## PtCrNbO6 in P312, no. 149
r2SCAN results
unit cell volume (9 atoms): 95.40 Å³

## CuSb2F12 in P-1, no. 2
r2SCAN+rVV10 results
unit cell volume: 191.0 Å³
number of atoms in the cell: 15
volume per atom: 12.73 Å³

## MgYZn2Ga in I-4m2, no. 119
PBEsol results
unit cell volume: 187.6 Å³
number of formula units Z: 2
volume per atom: 18.76 Å³

## rhombohedral double perovskite Ba2BiTaO6
revTPSS results
unit cell volume (hexagonal axes): 478.1 Å³
number of formula units Z: 3

## TaNbAu in P4/nmm, no. 129
HSE06 results
unit cell volume: 105.8 Å³
number of atoms in the cell: 6

## Ra2MgF6 in I4/mmm, no. 139
PET-MAD-S 1.6 (machine-learned potential) results
unit cell volume: 298.6 Å³
number of atoms in the cell: 18
volume per atom: 16.59 Å³

## Sr2MgWO6 in P-1, no. 2
PBEsol results
unit cell volume: 122.5 Å³
number of formula units Z: 1

## Ta4WMoRu2 in Amm2, no. 38
PET-OMAD-S (machine-learned potential) results
unit cell volume: 255.0 Å³
number of atoms in the cell: 16
volume per atom: 15.94 Å³

## TlSrNbS4 in P21/m, no. 11
r2SCAN+rVV10 results
unit cell volume (Z = 2): 391.3 Å³

## CaCd2Sb2 in P-3m1, no. 164
LDA results
unit cell volume: 133.5 Å³
number of atoms in the cell: 5

## Ca3In in Fm-3m, no. 225
r2SCAN results
unit cell volume: 519.5 Å³
number of formula units Z: 4
volume per atom: 32.47 Å³

## ScPtSn in Pnma, no. 62
r2SCAN results
unit cell volume: 238.4 Å³
number of formula units Z: 4